Within r2SCAN+rVV10, La6Bi2PTe3 (C2/m, No. 12) is found to have an energy above the hull (EAH) of 18 meV per atom, an E_coh of 5.15 eV per atom, a density of states at the Fermi level of 0.41 per eV per atom, a bare electronic specific heat coefficient γ of 11.5 mJ/(mol K²), a D_calc of 6.86 g cm⁻³ and a ΔEf with SOC of -1.677 eV per atom. Within r²SCAN, Ca2Rh2Zn15 (R-3m) is found to have an energy above the hull (EAH) of 41 meV per atom, an E_coh of 2.23 eV per atom, a density of states at the Fermi level of 0.39 per eV per atom, a bare electronic specific heat coefficient γ of 17.3 mJ/(mol K²) and a D_calc of 7.09 g cm⁻³. Within PBEsol+DMFT, Pb2VMo2Se10 (P-3m1, No. 164) (using the Sn2VMo2Se10 cell parameters) is found to have an electronic specific heat coefficient Cel/T of 42.45 mJ/(mol K²). Within PBEsol+DMFT, ScPd3B (Pm-3m, No. 221) is found to have an electronic specific heat coefficient Cel/T of 6.180 mJ/(mol K²). CoCuAs (P4/nmm, No. 129) was studied in PBEsol+DMFT, where its electronic specific heat coefficient Cel/T equals 10.158 mJ/(mol K²). Within r²SCAN, CaAu6Ga3 (P1) is found to have an energy above the hull (EAH) of 83 meV per atom, an E_coh of 3.43 eV per atom, a density of states at the Fermi level of 0.30 per eV per atom, a bare electronic specific heat coefficient γ of 7.1 mJ/(mol K²), a D_calc of 11.74 g cm⁻³ and a ΔEf with SOC of -0.323 eV per atom. SmYCo (Immm, No. 71) (+1% equibiaxial strain in (100), other strain components zero) was studied in PBEsol+DMFT, where its electronic specific heat coefficient Cel/T equals 9.696 mJ/(mol K²). Within r²SCAN, CuZrSnS4 (Imma, No. 74) is found to have an energy above the hull (EAH) of 51 meV per atom, an E_coh of 4.51 eV per atom, a density of states at the Fermi level of 0.30 per eV per atom, a bare electronic specific heat coefficient γ of 4.90 mJ/(mol K²), a D_calc of 4.51 g cm⁻³ and a ΔEf with SOC of -0.981 eV per atom.